tetragonal TiCoNiCu(110) surface [P4mm, No. 99], 6.3 Å film by PBEsol+DMFT -> linear specific heat coefficient γ 20.768 mJ/(mol K²)